We ran r2SCAN on NaZnP (P4/nmm, no. 129) and found that its volume of the conventional unit cell (Z = 2) is 111.0 Å³.

We ran r2SCAN on HgGa4As4Se (R3m) and found that its volume of the conventional unit cell (hexagonal axes) is 716.6 Å³ and its number of atoms in the cell is 30.

When Tl3NbSe4 (I-43m) is calculated with r2SCAN+rVV10, the conventional cell volume is 485.3 Å³, the number of atoms in the cell is 16 and the volume per atom is 30.33 Å³.

We ran PBEsol on Cu4Si2S4TeSe (Cm, no. 8) and found that its cell volume is 453.0 Å³ and its number of atoms in the cell is 24.

When TbPtGa (Pnma, no. 62) is calculated with r2SCAN, the cell volume (12 atoms) is 233.6 Å³.

When MgZnSi2Sb3P (P1, no. 1) is calculated with HSE06, the cell volume is 210.4 Å³, the number of formula units Z is 1 and the volume per atom is 26.30 Å³.

When A15 V3Ir (Pm-3n) is calculated with PBE, the conventional cell volume (8 atoms) is 109.4 Å³.

We ran rev-vdW-DF2 on alpha-As2Te3 (C2/m) and found that its cell volume V (Z = 4) is 574.6 Å³ and its volume per atom is 28.73 Å³.

We ran r2SCANh on Sr3MgBe5As6 (P31m, no. 157) and found that its conventional cell volume is 301.9 Å³ and its number of atoms in the cell is 15.

When L11 CoPt is calculated with r2SCAN, the unit cell volume (hexagonal axes, Z = 3) is 80.34 Å³.

When HfPtSi (P4/nmm, no. 129) is calculated with r2SCAN, the unit cell volume (6 atoms) is 98.82 Å³.

When KZn2Ga2 (P4/nmm) is calculated with PBE, the volume of the conventional unit cell (10 atoms) is 221.2 Å³.